r²SCAN run on tetragonal Ba₂IrZn₃Sn₄ (No. 115) finished: real part of the dielectric constant at a wavelength of 633 nm = -4.9, imaginary permittivity ε″ at 633 nm = 18